{"formula": "LaNiAl3", "sg": "I4mm, #107", "xc": "optB88-vdW", "cell volume V [Å³]": 194.0, "number of atoms in the cell": 10}